Task: estimate the HSE06 result for the (010) RbKAu2 surface (Amm2) (4.7 Å film).
Answer: computed electronic band gap 0.42 eV

Q: What does r2SCAN+rVV10 give for K2SeBr6 (Fm-3m)?
A: The E above hull is 8 meV per atom, the crystal binding energy relative to isolated atoms is 2.50 eV/atom and the crystallographic density Dx is 3.81 g/cm3.

Q: What does r2SCAN+rVV10 give for GaSe2 (P-1)?
A: The electron effective mass m* along a direction tilted 4° from the reciprocal axis a* is 0.26 m_0, the electron effective mass me* at 15° to [01−1] is 0.78 m_0 and the electron effective mass me* at 8° to [011] is 1.1 m_0.

Task: estimate the PBEsol result for Co4Fe2AlGa (Pmmn) (2 + 2 superlattice).
Answer: atomic volume 11.1 Å3/atom

Q: What does HSE06 give for potassium tetrafluorocuprate(II) (Cmce)?
A: The computed minimum direct band gap is 4.67 eV.

Q: What does BEEF-vdW give for Re2Sn3Te10 (P-3m1)?
A: The heat of formation is 0.12 eV/atom.

Q: What does r2SCAN give for DyNi4Si (Cmmm)?
A: The bulk modulus B0 is 172 GPa.

Task: estimate the r2SCAN result for Ti2NiPd6 (Fmmm).
Answer: Ti 3d partial density of states at the Fermi level per eV per Ti atom 0.45, Ni 3d partial density of states at the Fermi level per eV per Ni atom 0.22 and Pd 4d partial density of states at the Fermi level per eV per Pd atom 0.14

Task: estimate the r2SCAN with spin–orbit coupling result for p-type conduction in AgCuIn2S4 (I-42m) (remark: The undoped crystal's own electrons and holes change the coefficient by 10 μV/K or more up to 10¹⁹ per cm³ at 600 K and up to 10²⁰ at 900 K, and the second set's often at heavier doping and lower temperature too. Those values, of which some even have their sign reversed, hang on the gap, and on giving electrons and holes the same relaxation time. r2SCAN usually makes a gap too narrow. HSE06 gives these bands a gap of 1.09 eV).
Answer: Seebeck coefficient S at T = 300 K and doping concentration 1e+18 cm⁻³ 556 μV K⁻¹, Seebeck coefficient S at T = 300 K and doping concentration 1e+19 cm⁻³ 366 μV K⁻¹, Seebeck coefficient S at T = 300 K and doping concentration 1e+20 cm⁻³ 192 μV K⁻¹ and Seebeck coefficient S at T = 300 K and doping concentration 1e+21 cm⁻³ 75 μV K⁻¹

Task: estimate the r2SCAN result for YbGa2 (P63/mmc).
Answer: mean Yb on-site force constant 95 N/m and mean Ga on-site force constant 97 N/m

Q: What does r2SCAN+rVV10 give for MnGeSe3 (R-3)?
A: The bulk modulus B0 is 37 GPa.

Q: What does r2SCAN give for the (311) TaMnCoAl surface (F-43m) (no spin) (remark: may be polar)?
A: The surface formation energy is 3.33 J/m^2.

Task: estimate the r2SCAN with HSE06 band edges result for an O vacancy (V(O)) in Bi4Ta2O11 (P-1) (site 2i at 0.48 0.45 0.69, in the growth that favours it most) (remark: further charges may be stable).
Answer: energy of defect formation with the Fermi level at the gap centre 0.61 eV

Q: What does r2SCAN give for a small electron polaron in monoclinic strontium metaniobate?
A: The energy gain of the trapped state over the delocalized state is 0.20 eV, the depth of the level below the bottom of the conduction band is 0.64 eV and the lattice deformation energy is 0.44 eV.

Q: What does SevenNet-l3i5 (machine-learned potential) give for BaNi2Si (Pmmn)?
A: The lowest zone-center optical phonon frequency (negative if imaginary) is 49.14 cm^-1.

Q: What does r2SCAN+rVV10 give for Pm-3n Mo3Ga(100) on P4/nmm BaHCl(001)?
A: The minimum interfacial distance is 2.61 Å and the interfacial dipole energy is 1.22 eV.

Task: estimate the r2SCAN result for Ti2Zn3Ga3 (Pmmm).
Answer: resistivity–mean free path product along the worst axis 19.2 ×10⁻¹⁶ Ω m²

Task: estimate the PBEsol result for a Sb atom occupying a P lattice site (Sb(P)) in GaAl4P4As (I-4) (1 in 16).
Answer: ΔE_sub 1.19 eV

Task: estimate the r2SCAN result for Sc8NiSn2 (C2/m).
Answer: resistivity–mean free path product along the worst axis 33.6 ×10⁻¹⁶ Ω m² and spin polarization of the current -16 %

Task: estimate the r2SCAN result for Ba2Pt3Ga (Pmm2).
Answer: absorptive part of the interband relative permittivity at 0.5 eV 32, absorptive part of the interband relative permittivity at 0.75 eV 22, absorptive part of the interband relative permittivity at 1 eV 21, absorptive part of the interband relative permittivity at 1.25 eV 15, absorptive part of the interband relative permittivity at 1.5 eV 14 and absorptive part of the interband relative permittivity at 2 eV 12

Task: estimate the r2SCAN+rVV10 with HSE06 band edges result for Pm-3m LaCd(111) on C2/c Nb2O5(100) (remark: this method failed a lab check: a barrier's change between two metals on one substrate).
Answer: electron barrier height 0.22 eV and hole barrier height 3.88 eV

Task: estimate the r2SCAN shifted to the HSE06 gap result for Cs2(NH3)H2 (Cm).
Answer: absorption threshold for vertical transitions at α = 1 μm⁻¹ 4.00 eV, computed absorption onset relative to the band gap 0.08 eV, absorption threshold for vertical transitions at α = 10 μm⁻¹ 4.33 eV, α at 589 nm (direct transitions only) 0.00 per μm and maximum theoretical PV efficiency for a 0.5-micrometer-thick absorber (direct absorption only) 0.0 %

Q: What does r2SCAN give for RbCa2Cl5 (Immm)?
A: The r2SCAN Eg w/o SOC is 5.29 eV.

Task: estimate the r2SCAN result for LaCuOSe (P4/nmm).
Answer: bulk modulus B0 83 GPa